Within r2SCAN+rVV10, SrBSe₃ (space group P2₁/c) is found to have an electric field gradient (EFG) Vzz at strontium nuclei of 3.82 ×10²¹ V/m², a η of the EFG at Sr of 0.42, an absolute value of eQV_zz/h at the strontium nucleus of 28.2 MHz, a maximum strontium nuclear quadrupole resonance (NQR) frequency of 4.62 MHz, an electric field gradient (EFG) Vzz at boron nuclei of 2.22 ×10²¹ V/m² and a η of the EFG at B of 0.44.

Ag₅Hg₄P₈Cl₅ (space group C2/m) was studied in r2SCAN meta-GGA, where its electron effective mass m* equals 0.42 mₑ.

DyZn₅ (space group P6/mmm) was studied in r2SCAN meta-GGA (remark: metallic, and in good metals electrons carry most of the heat), where its electronic thermal conductivity from the Wiedemann–Franz law at 300 K equals 42 W/(m K), its Pugh's ratio B/G equals 1.64, its longitudinal speed of sound equals 4.53 km s⁻¹, its shear wave velocity equals 2.63 km s⁻¹, its average speed of sound equals 2.91 km s⁻¹, its Debye temperature (ΘD) equals 341 K and its theoretical minimum κL equals 0.84 W/(m K).

Pb₃CdTe₄ (space group Pmmm) (+1% equibiaxial strain in (001)) was studied in HSE06 hybrid DFT (remark: doubtful: the gap is so narrow that the bands may be crossed or inverted), where its computed minimum vertical band gap equals 1.092 eV.

Within r2SCAN meta-GGA, MgFeRh₄Al₂ (space group P4/mmm) is found to have a formation energy from the elements of -0.8 eV per atom.

Pd₅Sn₇ (space group I4mm) (uniaxial [100] strain of -4.5%) was studied in PET-OMat-S (machine-learned potential), where its volume equals 21 Å³ per atom.

Within r2SCAN+rVV10, Sc2CF2 (space group P-3m1) (at 300 K) is found to have a median mean free path of heat carriers of 14 nm, a κ-weighted median phonon speed of 4.6 km s⁻¹ and a median lifetime of heat-carrying phonons of 2.7 ps.

Within PET-OMat-S (machine-learned potential), W3Mo3Al2C4 (space group P-3m1) is found to have a volume of 12 Å³ per atom.

Ca₂Si(001) covered by As₂Te₃(001) was studied in r2SCAN+rVV10, where its ideal work of separation equals 1.42 J/m², its d_min (film–substrate) equals 2.37 angstrom and its potential step due to the interface dipole equals 1.76 eV.

Fe₂IrPd₂Pt₂ (space group C2/m) was studied in r2SCAN meta-GGA, where its modulus of elasticity in shear equals 80.7 GPa, its Young's modulus of elasticity equals 216 GPa, its Poisson ratio equals 0.34, its mass per unit volume equals 15 g/cm^3, its inverse volume compressibility equals 218 GPa and its universal anisotropy index A^U equals 0.94.

Within r2SCAN meta-GGA, K₂Ti₂Sn₂O₇ (space group P3̄m1) is found to have a formation energy relative to the convex hull of 0.0 meV atom⁻¹, an E_coh of 5.35 eV per atom, a mass per unit volume of 3.67 g/cm^3 and a ΔEf with SOC of -2.462 eV per atom.

InSbO2 (space group R-3m) was studied in SG4, where its lowest optical-branch frequency at the BZ center (negative for an imaginary mode) equals 68.74 cm⁻¹.

Within r2SCAN meta-GGA, Na3Ca3InP4 (space group P63mc) is found to have an electron Fröhlich parameter αe of 1.07, an electron polaron binding energy Ep of 36 meV, a polaron effective mass m*p (electron) of 0.46 mₑ, a valence-band Fröhlich constant of 1.31, a polaron binding energy for holes of 44 meV and a m* (hole polaron) of 0.61 mₑ.

Ti₄VN₄ (space group I4/m) was studied in r2SCAN meta-GGA, where its modulus of elasticity in shear equals 155 GPa, its Young's modulus of elasticity equals 378 GPa, its Poisson ratio equals 0.22, its mass per unit volume equals 5.35 g/cm^3, its inverse volume compressibility equals 224 GPa and its universal anisotropy index A^U equals 0.05.

Zr6Ta3Ir2Rh (space group Cmmm) (+0.75% biaxial strain in the (100) plane) was studied in GGA-PBEsol, where its lowest optical-branch frequency at the BZ center (negative for an imaginary mode) equals 40.28 cm⁻¹.

Within r2SCAN meta-GGA, YTaN (space group P4/nmm) is found to have a formation energy from the elements of -1.2 eV per atom.

Within r2SCAN+D4, In4Te2SeS (space group R3m) is found to have a volume of 32 Å³ per atom.

CaSi on Si(111), with segregated Ba was studied in r2SCAN meta-GGA, where its interfacial energy equals 0.28 J/m².

Rb3CuMn2Cl9 (space group C2/m) was studied in r2SCAN+U, where its computed direct gap Eg^dir equals 0.46 eV.

Electrons in Tl₆TeO₁₂ (space group R3̄) was studied in r2SCAN with spin–orbit coupling (remark: The undoped crystal's own electrons and holes change the coefficient by 10 μV/K or more up to 10¹⁸ per cm³ at 300 K, up to 10¹⁹ at 600 K and up to 10¹⁹ at 900 K, and the second set's often at heavier doping and lower temperature too. Those values hang on the gap, and on giving electrons and holes the same relaxation time. r2SCAN usually makes a gap too narrow. HSE06 gives these bands a gap of 0.81 eV), where its highest power factor normalised by the relaxation time at 300 K with a Seebeck coefficient of magnitude no less than 100 microvolts per K equals 1.5 ×10¹⁰ W/(m K² s).

ordered Zr₀.₅Ti₀.₅Br₂ (space group Cm) was studied in r2SCAN+U+rVV10, where its occupation n_4d per Zr atom equals 2.9, its occupied Zr 4d band centre relative to the VBM equals -3.06 eV, its occupation n_3d per Ti atom equals 2.8, its occupied Ti 3d band centre relative to the VBM equals -1.84 eV, its occupation n_4p per Br atom equals 5.3 and its occupied Br 4p band centre relative to the VBM equals -4.83 eV.

Silicon on the hafnium site adjacent to fluorine on the oxygen site in ordered Hf₀.₅Zr₀.₅O₂ (space group Pc) (alloy with ordered site occupancy) was studied in PBE0 (remark: some electrons of F_O–Si_Hf(-2) may be the host's own; some electrons of Si_Hf(-2) may be the host's own), where its binding energy (positive if bound) for F_O× + Si_Hf′′ ⇌ (F_O–Si_Hf)′′ equals 0.82 eV.

Within r2SCAN meta-GGA, Ca₂(O₂)F₂ (space group C2/m) is found to have an elastic stiffness constant C44 of 57.7 GPa, an elastic stiffness constant C55 of 44.7 GPa, an elastic stiffness constant C66 of 43.8 GPa, an elastic stiffness constant C15 of 1.5 GPa, an elastic stiffness constant C25 of 1.6 GPa and an elastic stiffness constant C35 of 9.4 GPa.

Sc₂Se₃ (space group R3̄m) was studied in r2SCAN+rVV10, where its formation energy from the elements equals -1.9 eV per atom.

Within r2SCAN+rVV10, Th₃IrO₄H₅ (space group P4/mbm) is found to have a computed volume deformation potential aV of the bandgap of 1.05 eV, a band gap pressure coefficient of -7.0 meV per GPa and a computed volume deformation potential of the minimum direct band gap of 0.77 eV.

Within r2SCAN meta-GGA, ZnTiN2 (space group Cm) is found to have a computed band gap of 1.2 eV.

HfO(NO3)2 (space group P-1) was studied in r2SCAN+rVV10, where its formation energy from the elements equals -1.3 eV per atom.

A vacant oxygen site adjacent to magnesium on the zinc site in ZnO was studied in PBE0, where its binding energy (positive if bound) for Mg_Zn× + Va_O•• ⇌ (Mg_Zn–Va_O)•• equals -0.20 eV and its binding energy (positive if bound) for Mg_Zn× + Va_O× ⇌ (Mg_Zn–Va_O)× equals -0.45 eV.

Within r2SCAN meta-GGA, Ba₃SrIr₂O₉ (space group C2/c) is found to have a mean onsite force constant of the barium atoms of 61 N/m, a mean onsite force constant of the strontium atoms of 180 N/m, a mean onsite force constant of the iridium atoms of 726 N/m and a mean onsite force constant of the oxygen atoms of 163 N/m.

Within HSE06 hybrid DFT, a vacant sulfur site in Er₃CuSnS₇ (space group P6₃) (6c site (0.08, 0.56, 0.25)) (remark: further charges may be stable; 4f levels left out) is found to have a transition level (2+/0) above Ev of 0.85 eV and a transition level (2+/0) below Ec of 1.63 eV.

Within r2SCAN+rVV10, TaO2Cl (space group Cmcm) is found to have a m*h,a of 1.0 mₑ, an effective mass of holes in the c direction of 6.8 mₑ and an effective hole mass parallel to b of 12 mₑ.

(NO2)IrF6 (space group Cmmm) was studied in r2SCAN+rVV10, where its computed direct gap Eg^dir equals 0.51 eV and its computed band gap including spin-orbit coupling equals 0.62 eV.